AgZnPS4 in No. 82 / r2SCAN meta-GGA / bulk modulus K 41 GPa
BaNd2MnS5 in I4/mcm / r2SCAN meta-GGA / bulk modulus K 63 GPa
gallium aluminum oxide Ga2Al3O8 in No. 12 / r2SCAN meta-GGA / bulk modulus K 192 GPa
ZnTlAs3O6 in No. 146 / DFT (PBEsol) / bulk modulus K 24 GPa
intermetallic AgPt3Cu2Al2 in No. 69 / EAM (force field) (remark: doubtful: it relaxed to a cell whose proportions differ from the given one's by over 8%) / bulk modulus K 179 GPa
intermetallic MoGaAl4 in No. 182 / r2SCAN meta-GGA / bulk modulus K 131 GPa
intermetallic Y2Au3InAl4 in No. 115 / r2SCAN meta-GGA / bulk modulus K 103 GPa
intermetallic ZrRuFeSn in No. 215 / DFT (PBEsol) / bulk modulus K 200 GPa
CsHoZnTe3 in Cmcm / r2SCAN+rVV10 / bulk modulus K 24 GPa
intermetallic CaAuIn5 in No. 123 / r2SCAN meta-GGA / bulk modulus K 53 GPa
intermetallic Mg2Pd2Al in No. 71 / PET-OMat-S (machine-learned potential) / bulk modulus K 82 GPa
silver selenide Ag3Se2 in No. 113 / r2SCAN meta-GGA / bulk modulus K 60 GPa
AsO2 in No. 62 / r2SCAN+D4 / bulk modulus K 42 GPa
Cu2In2Te3S in No. 5 / DFT (PBEsol) / bulk modulus K 56 GPa
Ti3SiN in No. 63 / r2SCAN meta-GGA / bulk modulus K 189 GPa
gamma-brass Ag5Zn8 / r2SCAN meta-GGA / bulk modulus K 103 GPa